We ran DFT (r2SCAN) on Ra3Bi2O6 (space group No. 139) and found that its unit cell volume is 446.4 Å³, its number of formula units Z is 2 and its volume per atom is 20.29 Å³.

We ran PET-MAD-S 1.6 (machine-learned potential) on Ba2GaSbO6 (space group No. 225) and found that its volume of the unit cell is 524.2 Å³ and its number of formula units Z is 4.

When Sr2CuO4 (space group No. 139) is calculated with MACE-MPA-0 (machine-learned potential), the cell volume is 190.3 Å³ and the number of formula units Z is 2.

We ran DFT (PBEsol) on BaPbZrNbO6 (space group No. 139) and found that its unit cell volume (Z = 4) is 555.7 Å³.

When GeSc2Se2Te2 (space group No. 119) is calculated with PET-OMAD-S (machine-learned potential), the volume of the unit cell is 357.8 Å³, the number of atoms in the cell is 14 and the volume per atom is 25.56 Å³.

We ran hybrid DFT (HSE06) on Zn2Ta2NF11 (space group C2) and found that its unit cell volume is 1510 Å³, its number of formula units Z is 6 and its volume per atom is 15.73 Å³.

When CsIr2Si2 (space group No. 70) is calculated with DFT (r2SCAN), the conventional cell volume is 852.4 Å³, the number of atoms in the cell is 40 and the volume per atom is 21.31 Å³.

We ran hybrid DFT (HSE06) on TaN (space group No. 63) and found that its unit-cell volume is 85.11 Å³, its number of atoms in the cell is 8 and its volume per atom is 10.64 Å³.

When Sn (space group No. 191) is calculated with r2SCAN+U+rVV10, the volume of the conventional unit cell is 27.04 Å³ and the number of atoms in the cell is 1.

We ran hybrid DFT (HSE06) on InGa3N3Sb (space group P3m1) and found that its volume of the conventional unit cell is 131.7 Å³, its number of atoms in the cell is 8 and its volume per atom is 16.46 Å³.

When SnBiSbTe4 (space group P2) is calculated with DFT (PBE), the unit-cell volume (14 atoms) is 503.3 Å³ and the volume per atom is 35.95 Å³.

When CoCuSnBi (space group No. 156) is calculated with SevenNet-l3i5 (machine-learned potential), the unit cell volume (Z = 1) is 76.73 Å³.

When YHfPt2 (space group No. 59) is calculated with DFT (r2SCAN), the unit cell volume (8 atoms) is 162.8 Å³.

When HgVF6 (space group No. 148) is calculated with MACE-MPA-0 (machine-learned potential), the unit cell volume (hexagonal axes, Z = 3) is 389.8 Å³ and the volume per atom is 16.24 Å³.

We ran DFT (r2SCAN) on Ba2Mg12Au7 (space group No. 174) and found that its volume of the unit cell is 467.9 Å³, its number of atoms in the cell is 21 and its volume per atom is 22.28 Å³.

When Pt2SnSiS2 (space group No. 4) is calculated with PET-MAD-S 1.6 (machine-learned potential), the unit cell volume is 215.8 Å³, the number of formula units Z is 2 and the volume per atom is 17.98 Å³.